First-principles data

Fe1 S1 Te1 in Pmn21 by DFT-r2SCAN -> stiffness matrix element C44 112 GPa, stiffness matrix element C55 97.1 GPa, stiffness matrix element C66 72.9 GPa
Co2 Mn1 Pb1 in Fm-3m by PET-OMat-S (machine-learned potential) -> ΔEf 0.24 eV per atom
Mo2 S5 Se1 V1 in P3m1 by PBEsol+SOC -> mean density of states in a window of roughly ±0.2 eV centred on EF 0.248 states/eV per atom, largest on-site spin moment 0.635 μB, maximum absolute m_orb over all atomic sites 0.001 μB
LiZn(CO3)(OH) in Pmn21, Er on Li's site by r²SCAN with HSE06 band edges (remark: further charges may be stable; 4f levels left out) -> (2+/+) level relative to the valence band maximum 4.18 eV, (2+/+) level's depth below the conduction band minimum 1.74 eV, (+/0) level relative to the valence band maximum 4.28 eV, (+/0) level's depth below the conduction band minimum 1.64 eV
Ni1 Pd1 Sn1 Zr1 in F-43m by HSE12s -> mean density of states in a window of roughly ±0.4 eV centred on EF 0.322 states/eV per atom
ZrRu (111) (Pm-3m)/InSbS3 (001) (Pnma) interface by r²SCAN+rVV10 with HSE06 band edges (remark: this method failed a lab check: a barrier's change between two metals on one substrate) -> Schottky barrier to the conduction band 0.68 eV, Schottky barrier to the valence band 1.47 eV
Co1 Ir1 in R-3m by DFT-r2SCAN -> ε2^inter(3 eV) 18, ε2^inter(5 eV) 6.5
ScNbO4 (scandium niobate) in Pnc2, W-for-Nb substitution by DFT-HSE06 -> (+/0) level relative to the valence band maximum 3.69 eV, (+/0) level's depth below the conduction band minimum 1.23 eV, (0/-) level relative to the valence band maximum 4.60 eV, (0/-) level's depth below the conduction band minimum 0.32 eV
LaMnNiGe2 in I-4m2 by DFT-r2SCAN -> ΔEf -0.67 eV per atom
Al2 Ga1 P3 in C2221 by DFT-PBEsol -> volume per atom 20.4 Å³/atom
HgCN2 in P21/c, at 4 GPa by r²SCAN+rVV10 -> hole conductivity effective mass (directional harmonic mean) 1.362 m_0
ordered Mg0.25Hg0.75Te in I-42m by HSE06 + SOC -> undoped thermopower at 300 K with ∇T along a -697 μV K⁻¹, undoped thermopower at 600 K with ∇T along a -337 μV K⁻¹, undoped thermopower at 900 K with ∇T along a -220 μV K⁻¹, undoped c-axis Seebeck coefficient at 300 K -688 μV K⁻¹, undoped c-axis Seebeck coefficient at 600 K -331 μV K⁻¹, undoped c-axis Seebeck coefficient at 900 K -215 μV K⁻¹
double perovskite Ba2ScNbO6 in Fm-3m, for T = 600 K by DFT-r2SCAN -> κL 3.6 W/(m K), lattice contribution to thermal conductivity in the isotopically pure limit 3.6 W/(m K), lattice thermal conductivity at a crystallite size of 100 nm 3.0 W/(m K), thermal diffusivity α (lattice only) 1.3 mm²/s, heat capacity at constant volume (Cv) 2.80 MJ/(m³ K), heat-capacity-weighted relative anharmonic linewidth (% of phonon frequency) 5.1
Co1 Nb1 Ta1 in P4/mbm, (1,1) superlattice by r²SCAN+rVV10 -> theoretical energy gap 0.00 eV
film of HfN (100) (Fm-3m) on MoTe2 (001) (P21/m) by r²SCAN+rVV10 -> interfacial work of separation 1.48 J/m², shortest interfacial contact distance 2.85 angstrom, Φ(HfN) − Φ(MoTe2) -2.60 eV
Au2 Pd3 V2 in P-1 by DFT-r2SCAN -> D(EF) 0.71 per eV per atom